First-principles data

Crystal & Space group & Case & Method & Remark & Energy relative to the Cm order with 46% unlike pairs [meV/atom] \\
\hline
Pt$_{2}$S$_{2}$SeTe & P1, no. 1 & P1 order with 58% unlike pairs & r²SCAN+rVV10 & doubtful: it includes the strain energy of another functional's geometry & -11.56 \\